Calculated properties

Q: What does PBEsol give for Ba4SrZn5 in P4/mmm?
A: The formation enthalpy is -0.13 eV per atom.

Task: estimate the PBEsol result for TaNb3Mo2C3 in P3m1.
Answer: lowest zone-center optical phonon frequency (negative if imaginary) 64.57 cm⁻¹, phonon-induced electrical resistivity parallel to the basal plane at 300 K 22.64 uOhm cm, c-axis ρe-ph at 300 K 22.66 uOhm cm, λ 0.332 and electron mean free path (EMFP) at 300 K 7.367 nm

Q: What does r²SCAN give for Nb2BeGe in P2_1/m?
A: The average atomic basin volume of niobium from Bader analysis is 16.0 Å^3, the average atomic basin volume of beryllium from Bader analysis is 6.5 Å^3 and the average atomic basin volume of germanium from Bader analysis is 20.4 Å^3.

Task: estimate the r²SCAN result for amorphous 32.4Y2O3–52.9ZrO2–14.7Ta2O5 (mol%) (remark: a learned potential made the glass).
Answer: DC dielectric constant 22.459

Task: estimate the r²SCAN result for Ca2Cu7Al12 in P-3.
Answer: optical dielectric constant (real part, 633 nm) -8.6 and imaginary permittivity ε″ at 633 nm 28

Q: What does r²SCAN+rVV10 give for a film of Ni3P (110) on Zn2V2O7 (021) (remark: this method failed a lab check: work of separation)?
A: The W_sep is 0.875 J m-2.

Task: estimate the r²SCAN result for Fe2Ni5Al in I4/mmm (remark: metallic, and in good metals electrons carry most of the heat).
Answer: K/G 2.14, longitudinal speed of sound 6.22 km s⁻¹, vt 3.33 km s⁻¹, average sound velocity 3.72 km s⁻¹, Debye temperature TD 497 K and minimum lattice contribution to the thermal conductivity 1.4 W/mK

Q: What does r²SCAN+rVV10 give for the (211) CdZnGe2P4 surface in I-4?
A: The surface energy γ is 1.03 J m-2.

Task: estimate the r²SCAN result for TiAlGe in P4/nmm.
Answer: free-carrier plasma energy without interband screening 3.22 eV, minimum principal-axis bare plasma energy ħω_p,min 1.96 eV, lowest plasmon frequency 17.36 eV, fraction of incident sunlight absorbed by an opaque specimen 50 %, light transmittance τv of a 10 nm layer 21 % and spectral extent of optical hyperbolicity 0.00 eV

Task: estimate the r²SCAN result for BaPt in P6_3/mmc.
Answer: magnetic moment 0.00 μ_B/atom

Task: estimate the r²SCAN result for Pr2Pd2O5 in P4_2/m.
Answer: average volume per atom 13.8 Å3/atom

Q: What does r²SCAN give for Ta5GaGe2 in I4/mcm?
A: The Fermi-level DOS including spin-orbit effects is 0.49 per eV per atom.

Q: What does r²SCAN+U give for Bi5CoFe4O15 in P1?
A: The conduction-band density-of-states effective mass is 13 m₀, the effective density of states in the conduction band at 300 K is 1.2e+21 cm^-3, the energy separation to the next conduction band of the same spin is 0.01 eV, the hole effective mass mh* is 1.7 m₀, the valence-band density-of-states effective mass is 2.8 m₀ and the 300 K effective density of valence-band states NV is 1.2e+20 cm^-3.

Q: What does PBEsol give for InSe2 in P-3m1?
A: The density of electronic states g(E) within roughly 0.2 eV on either side of the Fermi level is 0.586 states/eV per atom and the Fermi velocity averaged over the Fermi surface is 6.481 10⁵ m/s.

Q: What does r²SCAN give for K3YOs2O9 in P-3m1?
A: The average K Bader charge is 0.85 e, the average Y Bader charge is 2.22 e, the average Os Bader charge is 2.56 e and the average O Bader charge is -1.10 e.

Task: estimate the r²SCAN result for the (110) CrAl surface in Imma (6.1 Å film) (remark: doubtful).
Answer: work function 4.38 eV

Task: estimate the r²SCAN result for CaYPdZn in Amm2.
Answer: resistivity × MFP, worst axis 18.9 ×10⁻¹⁶ Ω m²

Task: estimate the PBEsol result for BeMg2Zn2SeTe4 in Cm.
Answer: electron band mass 0.18 m₀

Q: What does r²SCAN+rVV10 give for Cu(111) on BAs(110) (zinc blende structure)?
A: The vertical distance across the interface is 1.83 Å.

Task: estimate the r²SCAN+U+rVV10 result for Na2MnCl5 in Cmcm.
Answer: average volume per atom 25.6 Å3/atom

Q: What does r²SCAN+rVV10 with HSE06 band edges give for a vertical InOCl/In2Se3-oct heterostructure of monolayers (remark: this method failed a lab check: barrier for holes)?
A: The valence band offset (In2Se3-oct relative to InOCl) is 1.82 eV.

Q: What does r²SCAN give for MgCu5Zn4 in P4/mmm?
A: The ε″ (interband, 3 eV) is 11 and the ε″ (interband, 5 eV) is 4.4.

Q: What does MACE-MPA-0 (machine-learned potential) give for K3RbPd2H4 in Amm2?
A: The modulus of rigidity (Hill average) is 8.10 GPa, the Young's modulus (Voigt–Reuss–Hill average) is 21.39 GPa, the maximum zone-centre vibrational frequency of the computational cell is 1706 cm⁻¹, the ΔE_mix vs. I4/mmm Rb2PdH2 and I4/mmm K2PdH2 is 3.113 meV per atom, the VRH Poisson's ratio is 0.320 and the speed of sound (longitudinal, polycrystalline) is 3.117 km s⁻¹.

Q: What does r²SCAN give for LiNpSe2 in R-3m?
A: The hole effective mass in the ab plane is 0.77 m₀ and the hole effective mass along [001] is 1.7 m₀.

Task: estimate the r²SCAN with HSE06 band edges result for TiC on AlGaN2 (0001) (remark: this method failed its lab check).
Answer: Ec − EF at the interface 1.86 eV and EF − Ev at the interface 2.32 eV

Task: estimate the PET-OMat-S (machine-learned potential) result for V6Mo3MnCr2 in Cmmm (+2.4% uniaxial strain along [010]) (remark: without LO-TO splitting).
Answer: maximum zone-center phonon frequency (no LO-TO splitting) 316 cm⁻¹

Task: estimate the optB88-vdW result for Ag9Cu in C2/m.
Answer: density of electronic states g(E) within roughly 0.2 eV on either side of the Fermi level 0.245 states/eV per atom

Q: What does r²SCAN give for CaFe4Al8 in I4/mmm?
A: The average volume per atom is 14.8 Å3/atom.

Q: What does HSE06 give for Na3Ca2RuO6 in C2/m?
A: The theoretical bandgap is 3.04 eV.

Q: What does EAM (force field) give for D022 TaNi3 in I4/mmm (+2.4% biaxial strain in the (100) plane, other dimensions held)?
A: The strain energy is 17.89 meV per atom and the average in-plane stress (tensile positive) is 9.303 GPa.

Task: estimate the r²SCAN with spin–orbit coupling result for BaSr3Sb2O in I4mm (remark: The undoped crystal's own electrons and holes change the coefficient by 10 μV/K or more up to 10¹⁸ per cm³ at 900 K, and the second set's often at heavier doping and lower temperature too. Those values hang on the gap, and on giving electrons and holes the same relaxation time. r2SCAN usually makes a gap too narrow. HSE06 gives these bands a gap of 1.13 eV).
Answer: Seebeck coefficient S of the undoped material at 600 K -154 uV/K and Seebeck coefficient S of the undoped material at 900 K -147 uV/K

Task: estimate the r²SCAN+rVV10 result for amorphous 86.4SnO2–13.6Ga2O3 (mol%) (remark: a learned potential made the glass).
Answer: average Ga Born effective charge Z* 3.08 e, average O Born effective charge Z* -2.05 e and average Sn Born effective charge Z* 4.10 e